Simulation summary

VW (Imma) by r2SCAN => volume 14.5 Å³ per atom
CuMnPt4 (P2_1/m) by r2SCAN => volume 14.6 Å³ per atom
C14H18BrNO3S (P-1) by r2SCAN+rVV10 => volume 9.2 Å³ per atom
BrClCuLi4N (Imm2), (010) biaxial strain, ε = -0.5% by PBEsol => volume 16.0 Å³ per atom
CIn5P4 (I4/m) by r2SCAN => volume 19.4 Å³ per atom
CoO4Zn3 (Pmn2_1) by r2SCAN+U => volume 11.9 Å³ per atom
Mg3Lu4Al (P4/mmm), +2.4% biaxial strain in the (001) plane by r2SCAN => volume 25.0 Å³ per atom
As2La3Se (C2/m) by HSEsol+SOC => volume 28.3 Å³ per atom
Co4NbSc (F-43m), (110) biaxial strain, ε = +1% by HSE06 => volume 12.6 Å³ per atom
ScAlSi2 (P-3m1) by PBEsol => volume 17.4 Å³ per atom
BaMgO8S2 (R-3), (10-10) biaxial strain, ε = +2.4% by PBEsol => volume 13.0 Å³ per atom
Ag2SeSrTe (P3m1), (10-10) biaxial strain, ε = +3% by PBEsol => volume 26.6 Å³ per atom